Formula & Space group & Method & Result \\
\hline
Nb3In & Pm-3n & GGA-PBE & unit-cell volume (Z = 2) 150.1 Å³ \\
Hf2 S1 Se5 W1 & Cm & r²SCAN+D3(BJ) & conventional cell volume 409.3 Å³; number of atoms in the cell 18 \\
Hf2 O7 Pb1 Zr1 & P2$_{1}$/m & MACE-MPA-0 (machine-learned potential) & unit cell volume 331.5 Å³; number of formula units Z 2; volume per atom 15.07 Å³ \\
Cd3 Mg1 O6 Zn2 & Cm & GGA-PBE & unit-cell volume 345.3 Å³; number of formula units Z 2 \\
Sn3Pb5O8 & Cm & GGA-PBEsol & volume of the unit cell (Z = 2) 589.1 Å³ \\
S2 Se1 Sn6 Te3 & Pmmm & r²SCAN & volume of the conventional unit cell 349.7 Å³; number of atoms in the cell 12 \\
CsCl-type MgRh & Pm$\bar{3}$m & revTPSS & conventional cell volume (2 atoms) 29.49 Å³ \\
As1 Au1 C1 & P6$_{3}$mc & r²SCAN+rVV10 & unit cell volume (6 atoms) 89.34 Å³ \\